First-principles data

## MgSe2Zn (space group No. 115), (112) facet, top layer MgSe2Zn, then MgSe2Zn, from the bulk band edges
r2SCAN+rVV10 results
surface ionization energy: 6.26 eV